compound; space group; case; method; result
TiSn2O6; P-31m; -; r²SCAN; "lowest zone-centre optic mode frequency (negative when imaginary) 83.89 cm⁻¹; average electronic part of the relative permittivity 5.305; static refractive index n(0) averaged over directions 2.303; extraordinary minus ordinary refractive index -0.016"
BaAg5In; I-4m2; -; r²SCAN; "ε″ (interband, 0.5 eV) 91; ε″ (interband, 0.75 eV) 63; ε″ (interband, 1 eV) 35; ε″ (interband, 1.25 eV) 31; ε″ (interband, 1.5 eV) 31; ε″ (interband, 2 eV) 11"
CsZnH3; P21/c; -; r²SCAN; "closest Zn–H contact distance 1.60 Å; closest Cs–H contact distance 3.10 Å"
Ni4ZnSb; C2/m; -; r²SCAN; V/N 12.4 Å³ per atom
Ba2ThF8; I4/mmm; -; r²SCAN; "effective mass of holes in the a–b plane 17 mₑ; hole effective mass along the c axis 9.4 mₑ"
Ag4TeSe; C2/c; -; r²SCAN; V/N 22.2 Å³ per atom
Ag2MgGeS4; I-4; -; r²SCAN; "vibrational free energy at 50 K 36 meV per atom; vibrational free energy at 100 K 31 meV per atom; vibrational free energy at 200 K 10 meV per atom; vibrational free energy at 298 K -20 meV per atom; vibrational free energy at 600 K -155 meV per atom; vibrational free energy at 1000 K -393 meV per atom"
Sr3Cu4Si2; C2/m; -; r²SCAN; "mean atoms-in-molecules (AIM) charge on Sr 1.28 e; mean atoms-in-molecules (AIM) charge on Cu -0.55 e; mean atoms-in-molecules (AIM) charge on Si -0.82 e"
PtAu2Cu; Cmmm; -; LDA; "N(E) within ~0.2 eV of E_F 0.335 states/eV per atom; average Fermi velocity 7.825 10⁵ m/s"
CrTiF6; P-1; -; HSE06; "max abs(m) in Cr atomic spheres 2.44 μB; max abs(m) in Ti atomic spheres 0.72 μB"
(10-11)-oriented Ba6Ni5O15 surface; R32; O termination above BaO, from the bulk band edges; HSE06; CBM depth below vacuum 2.59 eV
Li2AgUCl8; P-1; -; r²SCAN+U shifted to the HSE06 gap; "refractive index for 589 nm light polarised at an angle of 35° to the b-axis 1.81; principal refractive index at 589 nm (45° from a) 1.85; refractive index n for 589 nm light polarised at 4° to the c axis 2.17"